First-principles data

monoclinic In4NAs3 (Cm) by r²SCAN → unit cell volume (16 atoms) 395.4 Å³
monoclinic CoPt3GeSi3 (Pm) by GGA-PBE → unit cell volume 117.9 Å³, number of atoms in the cell 8
trigonal magnesium lead selenide MgPbSe2 (P3m1) by vdW-DF2 → unit cell volume (Z = 1) 141.8 Å³, volume per atom 35.45 Å³
YbAgGe (P-62m) by OFR2 → unit cell volume (9 atoms) 180.1 Å³, volume per atom 20.01 Å³
cubic barium aluminum oxide BaAlO3 (Pm-3m) by r²SCAN → unit cell volume (Z = 1) 59.74 Å³
tetragonal zirconium ruthenium aluminum carbide ZrRu6AlC2 (P4/mmm) by r²SCAN → unit cell volume (10 atoms) 131.1 Å³
NaSrP (P-62m) by r²SCAN → unit cell volume 227.5 Å³, number of atoms in the cell 9
tetragonal magnesium indium nitride Mg6In2N (P4/mmm) by r²SCAN → unit cell volume 170.5 Å³, number of formula units Z 1, volume per atom 18.94 Å³
trigonal Ge2SSe2Te (P3m1) by rev-vdW-DF2 → unit cell volume 142.7 Å³, number of atoms in the cell 6
orthorhombic calcium yttrium aluminum oxide CaYAlO4 (Cmcm) by r²SCAN → unit cell volume (28 atoms) 312.8 Å³
hexagonal Sc2SbTe (P-6m2) by LDA → unit cell volume (Z = 1) 97.14 Å³
orthorhombic lithium magnesium iron hydride LiMgFeH7 (Pmn21) by r²SCAN → unit cell volume (Z = 2) 137.4 Å³
Sr3Al2SnO9 (P-3m1) by MACE-MPA-0 (machine-learned potential) → unit cell volume 182.8 Å³, number of formula units Z 1
monoclinic gold tin antimonide Au2SnSb2 (C2/m) by r²SCAN → unit cell volume 240.9 Å³, number of atoms in the cell 10
cubic lutetium niobium oxide LuNbO4 (F-43m) by BEEF-vdW → unit cell volume 760.6 Å³, number of atoms in the cell 24
BaH2 (Pnma) by GGA-PBE → unit cell volume (Z = 4) 222.4 Å³, volume per atom 18.53 Å³
hexagonal Sc3Hf3NiGa2 intermetallic (P-62m) by GGA-PBE → unit cell volume 179.5 Å³, number of formula units Z 1, volume per atom 19.95 Å³
tetragonal hafnium nickel phosphide HfNi2P2 (I4/mmm) by HSEsol → unit cell volume (Z = 2) 123.5 Å³
orthorhombic Th3As5S (Pmmn) by r²SCAN → unit cell volume 427.0 Å³, number of formula units Z 2
rhombohedral Al2AsSb (R3m) by PET-OMAD-S (machine-learned potential) → unit cell volume (hexagonal axes, 12 atoms) 311.3 Å³
tetragonal MnAu2 intermetallic (I4/mmm) by r²SCAN → unit cell volume 100.6 Å³, number of atoms in the cell 6
Fe9V3O16 (P2/m) by r2SCAN+U → unit cell volume (Z = 1) 301.3 Å³
hexagonal WRuP2Cl2 (P-6m2) by rev-vdW-DF2 → unit cell volume (Z = 1) 105.0 Å³, volume per atom 17.50 Å³
kotulskite (PdTe) (P63/mmc) by PET-MAD-S 1.6 (machine-learned potential) → unit cell volume 87.60 Å³, number of formula units Z 2
orthorhombic indium aluminum phosphide InAl2P3 (Imm2) by SevenNet-0+D3(BJ) (machine-learned potential) → unit cell volume 261.8 Å³, number of formula units Z 2, volume per atom 21.81 Å³
CsTeF7 (Cmcm) by GGA-PBE → unit cell volume (36 atoms) 1081 Å³, volume per atom 30.03 Å³
Sr5N2SeS (Cm) by GGA-PBEsol → unit cell volume 452.9 Å³, number of formula units Z 2
tetragonal TaNiRhZn intermetallic (I-4m2) by HSE → unit cell volume 109.5 Å³, number of atoms in the cell 8
t-HfO2 by optB86b-vdW → unit cell volume (Z = 2) 65.93 Å³
tetragonal CsICl4 (I4/mcm) by r2SCAN+rVV10 → unit cell volume (Z = 4) 881.8 Å³
Mn3NbZn8 (P3m1) by r²SCAN → unit cell volume (12 atoms) 175.1 Å³
KBiCo2O6 (P312) by r²SCAN → unit cell volume 149.1 Å³, number of formula units Z 1, volume per atom 14.91 Å³